DFT results

At the r2SCAN with HSE06 band edges level, an O-on-P antisite in hexagonal Ba3(BO3)P (space group P6_3/mmc) shows an emission bandwidth at room temperature for hole capture by a center of charge 0 of 0.48 eV.
At the r2SCAN+rVV10 with HSE06 band edges level, a missing Ac atom in monoclinic Ac3Si2S8I (space group C2/c) (site 8f at 0.2 0.38 0.68) (remark: further charges may be stable) shows a PL band width W(300 K) for electron capture by the -2 state of 0.52 eV.
At the r2SCAN with HSE06 band edges level, a missing Zn atom in monoclinic Mg2ZnS3 (space group Cc) (remark: further charges may be stable) shows a PL band width W(300 K) for electron capture by the -1 state of 0.43 eV.
At the r2SCAN+rVV10 with HSE06 band edges level, Mg on Al's site in DyAl3Cl12 (space group P3112) (site 3b at 0.93 0.07 5/6) (remark: further charges may be stable) shows a PL band width W(300 K) for electron capture by the 0 state of 0.86 eV.